{"compound": "FrNbCl6", "space_group": "C2/c", "method": "r2SCAN + SOC", "valence-band spin splitting Δ_v [meV]": 0.00, "coefficient α of the SOC-induced valence-band spin splitting [eV Å]": 0.00, "CB spin splitting [meV]": 0.00, "k-linear conduction-band spin-splitting coefficient [eV Å]": 0.00}
{"compound": "YNiIrGe₂", "space_group": "P4/nmm", "method": "r2SCAN meta-GGA", "shortest Ni–Ge distance [Å]": 2.31, "shortest Ir–Ge distance [Å]": 2.48, "shortest Y–Ge distance [Å]": 3.12}
{"compound": "Sc2Pd4Zn3", "space_group": "C2/m", "method": "r2SCAN meta-GGA", "C_abs/V of a small sphere in water (400–700 nm) [μm²/μm³]": 20, "C_abs/V of a small sphere in water (700–1350 nm) [μm²/μm³]": 4.4}
{"compound": "Pd12Pt3Zn", "space_group": "P4/mmm", "method": "r2SCAN meta-GGA", "⟨q_Bader⟩(Pd) [e]": 0.01, "⟨q_Bader⟩(Pt) [e]": -0.22, "⟨q_Bader⟩(Zn) [e]": 0.58}
{"compound": "Ge3As4", "space_group": "Fd-3m", "method": "DFT (PBEsol)", "wavenumber of the lowest-lying optical phonon at the Brillouin zone centre (negative if imaginary) [cm^-1]": -34.73}
{"compound": "Ti₂Nb₂CoAl₇", "space_group": "Imm2", "method": "r2SCAN meta-GGA", "D(E) averaged from about 0.4 eV below to about 0.4 eV above E_F [states/eV per atom]": 0.507, "spin polarization ratio near the Fermi energy [%]": -8.47, "largest single-site spin moment (m_max) [μB]": 1.580}
{"compound": "Zr₂Ti₂GaC₃", "space_group": "P6₃/mmc", "method": "r2SCAN meta-GGA", "reflectivity for light of wavelength 450 nm [%]": 44, "reflectivity for light of wavelength 550 nm [%]": 47, "reflectivity for light of wavelength 633 nm [%]": 50, "reflectivity for light of wavelength 650 nm [%]": 51}
{"compound": "C₁₅H₁₀Br₂O", "space_group": "P1̄", "method": "r2SCAN+rVV10", "formation energy from the elements [eV atom⁻¹]": 0.05}
{"compound": "K₃Ag₂MgF₉", "space_group": "P4/mmm", "method": "r2SCAN meta-GGA", "occupation n_3p per K atom": 6.0, "occupied K 3p band center relative to the Fermi level [eV]": -12.23, "occupation n_4d per Ag atom": 9.3, "occupied Ag 4d band center relative to the Fermi level [eV]": -2.95, "occupation n_2p per F atom": 5.7, "occupied F 2p band center relative to the Fermi level [eV]": -3.78}
{"compound": "MgMo5Te8", "space_group": "F-43m", "method": "MACE-MPA-0 (machine-learned potential)", "V/N [Å³/atom]": 27.0}
{"compound": "(111) fluorite-type copper dialuminide surface", "system": "Al termination above Cu", "method": "r2SCAN meta-GGA", "work function φ [eV]": 4.43}
{"compound": "Cu₃Ag", "space_group": "P1̄", "method": "r2SCAN meta-GGA", "average interband contribution to Im(ε) in the 800–2500 nm range": 3.9}
{"compound": "(021) BeGeAsP surface", "space_group": "Cc", "method": "r2SCAN meta-GGA", "remark": "may be polar", "γ_surf [J m-2]": 1.14}
{"compound": "Ta3Nb3Pt2", "space_group": "Pmm2", "method": "r2SCAN meta-GGA", "compression modulus [GPa]": 228}
{"compound": "Ca₂AuAs", "space_group": "Fm3̄m", "system": "same cell size and shape as Ca₂AuSb", "method": "DFT-LDA", "remark": "doubtful: the gap is so narrow that the bands may be crossed or inverted", "calculated lowest direct band-gap energy E_dir [eV]": 0.115}
{"compound": "Li₇TaO₆", "space_group": "R3", "method": "OFR2", "calculated lowest direct band-gap energy E_dir [eV]": 4.766}